Calculated properties

r²SCAN+rVV10 predicts that C12H8N2O7S (Cc, #9) has a density of states effective mass for electrons of 8.7 m_e, a Nc at 300 K of 6.5e+20 cm⁻³, an energy separation to the next conduction band of 0.00 eV, a hole eff. mass of 3.1 m_e, a hole density-of-states effective mass of 5.7 m_e and a hole effective density of states (Nv) at 300 K of 3.4e+20 cm⁻³. DFT (r2SCAN) gives Na4OIBr (I4mm, #107) a density of states effective mass for electrons of 0.32 m_e, a Nc at 300 K of 4.6e+18 cm⁻³, an energy separation to the next conduction band of 1.83 eV, a hole eff. mass of 6.3 m_e, a hole density-of-states effective mass of 10 m_e and a hole effective density of states (Nv) at 300 K of 8.5e+20 cm⁻³. r²SCAN+U gives KFeAlF6 (C2/c, #15) a density of states effective mass for electrons of 22 m_e, a Nc at 300 K of 2.6e+21 cm⁻³, a ΔE to next CB (same spin) of 0.00 eV, an E_CBM(opposite spin) − E_CBM of 0.26 eV, a hole density-of-states effective mass of 30 m_e and a hole effective density of states (Nv) at 300 K of 4.1e+21 cm⁻³. r²SCAN+rVV10 gives Ba3Sc2S6 (I4/mmm, #139) a density of states effective mass for electrons of 1.7 m_e, a Nc at 300 K of 5.7e+19 cm⁻³, an energy separation to the next conduction band of 1.39 eV, a hole eff. mass of 0.66 m_e, a hole density-of-states effective mass of 1.3 m_e and a hole effective density of states (Nv) at 300 K of 3.8e+19 cm⁻³. DFT (r2SCAN) gives ZnTa2O6 (zinc tantalate) (P321, #150) a density of states effective mass for electrons of 4.3 m_e, a Nc at 300 K of 2.2e+20 cm⁻³, an energy separation to the next conduction band of 0.17 eV, a hole eff. mass of 2.6 m_e, a hole density-of-states effective mass of 3.4 m_e and a hole effective density of states (Nv) at 300 K of 1.6e+20 cm⁻³. r²SCAN+rVV10 predicts that Rb2SeI4 (I4/mmm) has a density of states effective mass for electrons of 2.7 m_e, a Nc at 300 K of 1.1e+20 cm⁻³, an energy separation to the next conduction band of 0.93 eV, a hole eff. mass of 4.7 m_e, a hole density-of-states effective mass of 7.4 m_e and a hole effective density of states (Nv) at 300 K of 5.1e+20 cm⁻³. r²SCAN+rVV10 gives C15H13NiS4 (P-1, #2) a density of states effective mass for electrons of 13 m_e, a Nc at 300 K of 1.1e+21 cm⁻³, a ΔE to next CB (same spin) of 0.30 eV, a hole eff. mass of 13 m_e, a hole density-of-states effective mass of 7.0 m_e and a hole effective density of states (Nv) at 300 K of 4.6e+20 cm⁻³. r²SCAN+rVV10 predicts that CsNaP3 (Fmmm, #69) has a density of states effective mass for electrons of 0.64 m_e, a Nc at 300 K of 1.3e+19 cm⁻³, an energy separation to the next conduction band of 0.76 eV, a hole eff. mass of 0.58 m_e, a hole density-of-states effective mass of 0.59 m_e and a hole effective density of states (Nv) at 300 K of 1.1e+19 cm⁻³. DFT (r2SCAN) gives Na5SrTaP4 (Cc, #9) a density of states effective mass for electrons of 0.89 m_e, a Nc at 300 K of 2.1e+19 cm⁻³, an energy separation to the next conduction band of 0.52 eV, a hole eff. mass of 5.5 m_e, a hole density-of-states effective mass of 10 m_e and a hole effective density of states (Nv) at 300 K of 8.2e+20 cm⁻³. r²SCAN+rVV10 gives C4H4N2NiO10V4 (Cmcm) a density of states effective mass for electrons of 5.0 m_e, a Nc at 300 K of 2.8e+20 cm⁻³, a ΔE to next CB (same spin) of 0.00 eV, an E_CBM(opposite spin) − E_CBM of 0.18 eV, a hole eff. mass of 4.5 m_e and a hole density-of-states effective mass of 7.0 m_e. DFT (r2SCAN) gives K2MgCuH5 (Cmc21) a density of states effective mass for electrons of 2.5 m_e, a Nc at 300 K of 1e+20 cm⁻³, an energy separation to the next conduction band of 0.00 eV, a hole eff. mass of 1.5 m_e, a hole density-of-states effective mass of 2.9 m_e and a hole effective density of states (Nv) at 300 K of 1.2e+20 cm⁻³. DFT (r2SCAN) gives Zr2ON2 (I4/mmm, #139) a density of states effective mass for electrons of 1.2 m_e, a Nc at 300 K of 3.2e+19 cm⁻³, an energy separation to the next conduction band of 1.11 eV, a hole eff. mass of 0.73 m_e, a hole density-of-states effective mass of 5.7 m_e and a hole effective density of states (Nv) at 300 K of 3.4e+20 cm⁻³. r²SCAN+rVV10 predicts that C4H8N2O (P21/c) has a density of states effective mass for electrons of 3.8 m_e, a Nc at 300 K of 1.9e+20 cm⁻³, an energy separation to the next conduction band of 0.00 eV, a hole eff. mass of 5.1 m_e, a hole density-of-states effective mass of 5.0 m_e and a hole effective density of states (Nv) at 300 K of 2.8e+20 cm⁻³. DFT (r2SCAN) predicts that Al4GeS7 (Pmn2_1, #31) has a density of states effective mass for electrons of 1.4 m_e, a Nc at 300 K of 4e+19 cm⁻³, an energy separation to the next conduction band of 0.00 eV, a hole eff. mass of 3.7 m_e, a hole density-of-states effective mass of 8.5 m_e and a hole effective density of states (Nv) at 300 K of 6.3e+20 cm⁻³. DFT (r2SCAN) predicts that TcSeS (F-43m, #216) has a density of states effective mass for electrons of 0.87 m_e, a Nc at 300 K of 2e+19 cm⁻³, an energy separation to the next conduction band of 0.39 eV, a hole eff. mass of 0.53 m_e, a hole density-of-states effective mass of 1.1 m_e and a hole effective density of states (Nv) at 300 K of 2.8e+19 cm⁻³. r²SCAN+U predicts that Mn3SnO8 (R-3m, #166) has a density of states effective mass for electrons of 4.6 m_e, a Nc at 300 K of 2.5e+20 cm⁻³, a ΔE to next CB (same spin) of 0.07 eV, a hole eff. mass of 4.8 m_e, a hole density-of-states effective mass of 10 m_e and a hole effective density of states (Nv) at 300 K of 8.1e+20 cm⁻³. DFT (r2SCAN) predicts that BaGeO3 (barium germanate) (P-62m, #189) has a density of states effective mass for electrons of 0.43 m_e, a Nc at 300 K of 7e+18 cm⁻³, an energy separation to the next conduction band of 1.29 eV, a hole eff. mass of 2.6 m_e, a hole density-of-states effective mass of 7.4 m_e and a hole effective density of states (Nv) at 300 K of 5e+20 cm⁻³. r²SCAN+U predicts that Na3Y2MnO6 (C2/m) has a density of states effective mass for electrons of 3.5 m_e, a Nc at 300 K of 1.7e+20 cm⁻³, a ΔE to next CB (same spin) of 3.01 eV, an E_CBM(opposite spin) − E_CBM of 1.96 eV, a hole eff. mass of 5.2 m_e and a hole density-of-states effective mass of 4.5 m_e. DFT (r2SCAN) gives Zr3PS3 (I4_132, #214) a density of states effective mass for electrons of 3.5 m_e, a Nc at 300 K of 1.6e+20 cm⁻³, an energy separation to the next conduction band of 0.05 eV, a hole eff. mass of 0.55 m_e, a hole density-of-states effective mass of 3.3 m_e and a hole effective density of states (Nv) at 300 K of 1.5e+20 cm⁻³. DFT (r2SCAN) gives BaCaSc2F10 (I4/mmm, #139) a density of states effective mass for electrons of 26 m_e, a Nc at 300 K of 3.3e+21 cm⁻³, an energy separation to the next conduction band of 0.00 eV, a hole eff. mass of 27 m_e, a hole density-of-states effective mass of 27 m_e and a hole effective density of states (Nv) at 300 K of 3.6e+21 cm⁻³. DFT (r2SCAN) predicts that Ra2SrNpO6 (P21/c) has a density of states effective mass for electrons of 20 m_e, a Nc at 300 K of 2.2e+21 cm⁻³, a ΔE to next CB (same spin) of 0.00 eV, a hole density-of-states effective mass of 33 m_e, a hole effective density of states (Nv) at 300 K of 4.8e+21 cm⁻³ and a VB1–VB2 splitting in the spin channel of the VBM of 0.00 eV. r²SCAN+rVV10 predicts that C4H7Cl3O (P2_1/c, #14) has a density of states effective mass for electrons of 3.1 m_e, a Nc at 300 K of 1.4e+20 cm⁻³, an energy separation to the next conduction band of 0.00 eV, a hole eff. mass of 6.2 m_e, a hole density-of-states effective mass of 7.8 m_e and a hole effective density of states (Nv) at 300 K of 5.5e+20 cm⁻³. r²SCAN+rVV10 gives Na3Sr3GaAs4 (P6_3mc, #186) a density of states effective mass for electrons of 0.21 m_e, a Nc at 300 K of 2.4e+18 cm⁻³, an energy separation to the next conduction band of 0.93 eV, a hole eff. mass of 0.51 m_e, a hole density-of-states effective mass of 0.63 m_e and a hole effective density of states (Nv) at 300 K of 1.3e+19 cm⁻³. r²SCAN+rVV10 predicts that Rb3K4O2I3 (Immm, #71) has a density of states effective mass for electrons of 0.36 m_e, a Nc at 300 K of 5.3e+18 cm⁻³, an energy separation to the next conduction band of 0.57 eV, a hole eff. mass of 1.5 m_e, a hole density-of-states effective mass of 3.5 m_e and a hole effective density of states (Nv) at 300 K of 1.6e+20 cm⁻³.